BiSbS3 (Pnma, #62) was studied in r2SCAN+rVV10, harmonic, at constant volume, where its molar heat capacity at constant volume at 298 K (harmonic, r²SCAN) equals 117.0 J/(mol K).